When NaAgTe (P63/mmc) is calculated with r2SCAN, the calculated minimum direct band gap is 0.760 eV.